{"compound": "Y3Pt2Zn4", "space_group": "C2/m", "method": "r2SCAN meta-GGA", "electronic density of states N(EF) with SO coupling [per eV per atom]": 0.60, "E_coh with spin-orbit coupling [eV/atom]": 3.95}